Calculations on KPt5 in #191 with r2SCAN meta-GGA yield a reflectance at 450 nm of 62 %, a reflectance at 550 nm of 63 %, a reflectance at 633 nm of 66 % and a reflectance at 650 nm of 66 %.

Calculations on BaLaAu2Sn2 in #164 (uniaxial strain ∥ [0001]: +1.5%) with r2SCAN meta-GGA yield a density of electronic states g(E) within roughly 0.2 eV on either side of the Fermi level of 0.661 states/eV per atom, a strain-induced change in total energy of 0.976 meV per atom and an axial stress under uniaxial loading (tensile positive) of 0.479 GPa.

With r2SCAN+rVV10, we obtain for AgC3N2H6S in #2 a Vzz(Ag) of -9.65 ×10²¹ V/m², an EFG asymmetry (Ag) of 0.80, a Vzz(S) of 20.4 ×10²¹ V/m², an EFG asymmetry (S) of 0.23, a magnitude of CQ(S) of 34.2 MHz and a position of the highest-frequency peak in the sulfur NQR spectrum of 17.3 MHz.

Calculations on Mg5Cu6Al in #71 with r2SCAN meta-GGA yield an E_f of -0.11 eV per atom.

With r2SCAN+rVV10, we obtain for chalcopyrite CdSnP2 in I-42d a magnetic moment per atom of 0.00 μ_B/atom.

Calculations on Ti2W3Si4 in #14 with r2SCAN meta-GGA yield a real part of the dielectric function at 633 nm of -2.1 and an imaginary part of the dielectric function at 633 nm of 15.

Calculations on CaPtAl11 in #12 with r2SCAN meta-GGA yield a calculated bandgap energy of 0.00 eV.

Calculations on a Te3SeO8 (001) (P-1)/TlSbTe2 (10-14) (R-3m) junction with r2SCAN+rVV10 yield a work per unit area to separate the interface into two free surfaces of 0.28 J m⁻², a smallest cross-interface atomic separation of 3.28 Å and an interface dipole of 0.00 eV.

With PBEsol+DMFT, we obtain for CuF2 (cupric fluoride) in #139 (remark: not the ground state) a highest long-lived on-site d-electron moment in the paramagnetic (PM) phase of 0.975 μB and an instantaneous d-shell moment (maximum over sites) of 0.988 μB.

With r2SCAN+rVV10 with HSE06 band edges, we obtain for Fm-3m ScS(100) on P63/mmc MoTe2(0001) (remark: this method failed a lab check: a barrier's change between two metals on one substrate) a Schottky barrier to the conduction band of 0.24 eV and a Schottky barrier to the valence band of 0.97 eV.

Calculations on CaCeP2 in #141 with HSE06 hybrid DFT yield a calculated bandgap energy of 1.02 eV.

With r2SCAN meta-GGA, we obtain for TiFeCoGe in #216 an interband ε2 at 0.5 eV of 13, an interband ε2 at 0.75 eV of 16, an interband ε2 at 1 eV of 18, an interband ε2 at 1.25 eV of 17, an interband ε2 at 1.5 eV of 17 and an interband ε2 at 2 eV of 17.

Calculations on Ca2Mn2Zn15 in #166 with r2SCAN meta-GGA yield a Vzz(Ca) of 0.12 ×10²¹ V/m², an EFG asymmetry (Ca) of 0.18, a magnitude of CQ(Ca) of 0.120 MHz, a position of the highest-frequency peak in the calcium NQR spectrum of 0.026 MHz, a Vzz(Mn) of 2.01 ×10²¹ V/m² and an EFG asymmetry (Mn) of 0.18.

Calculations on Mn2Pt6B in #225 with r2SCAN with spin–orbit coupling yield a spin contribution to the magnetization of 0.86 T.

With r2SCAN+rVV10, we obtain for the YAlO3 (100)/Pt (111) interface (remark: this method failed a lab check: a work of adhesion's change between two substrates) a reversible work per unit area to separate the interface into two free surfaces of 1.42 J m⁻², a W_adh (upper limit 2 × metal surface energy) of 1.42 J m⁻² and an angle of contact of 109 °.

With DFT-LDA, we obtain for CaCu2Sn in #123 (at the lattice parameters of CaPd2Sn) a calculated bandgap energy of 0.00 eV.

Calculations on the (111) surface of Cu2MnIn in Fm-3m (ending in half a plane of In over Cu) with r2SCAN meta-GGA yield an out-of-plane displacement of outer indium atoms (positive away from the slab centre) of -0.12 Å.

With r2SCAN meta-GGA, we obtain for Nb2Ni2Zn in P4/mbm a σ_abs/V for a small spherical nanoparticle in water at λ = 400–700 nm of 10 μm²/μm³ and a σ_abs/V for a small spherical nanoparticle in water at λ = 700–1350 nm of 3.8 μm²/μm³.

With r2SCAN meta-GGA, we obtain for Sr2Pd4In3Ga in #115 a ħω_p (intraband, unscreened) of 4.72 eV, an unscreened plasma energy (minimum over polarisation directions) of 3.27 eV, an energy of the lowest plasmon mode of 10.58 eV, a negative of the ratio of the real to the imaginary part of the permittivity at 633 nm of 1.4, a solar-weighted absorptance of an optically thick sample of 29 % and a T_vis of a 10 nm film of 43 %.

With r2SCAN with HSE06 band edges, we obtain for interstitial H in Heusler Ru2TiSn in Fm-3m a (+1/0) level relative to the valence band maximum of 0.58 eV and a (+1/0) level's depth below the conduction band minimum of 0.09 eV.

With HSE06 hybrid DFT, we obtain for In7BSe20 in #8 a calculated band gap with SOC of 1.78 eV.

Calculations on GeNF in Cmc21 with r2SCAN+rVV10 and r2SCAN yield an electron polaron coupling constant α of 1.42, a stabilisation energy of the electron polaron of 88 meV, a conduction-band polaron mass of 0.46 m₀, a hole polaron coupling constant (Froehlich alpha) of 3.48, an Eb (hole polaron) of 221 meV and an averaged LO-phonon energy ELO of 60 meV.

With r2SCAN+rVV10 with HSE06 band edges, we obtain for Pm-3m Sc3InN(100) on Fm-3m CaS(100) (remark: this method failed a lab check: a barrier's change between two metals on one substrate) a Schottky barrier to the conduction band of 0.16 eV and a Schottky barrier to the valence band of 3.23 eV.

Calculations on Cs2CaCdBi2 in #115 with r2SCAN+rVV10 yield an atomic volume of 40.3 Å^3/atom.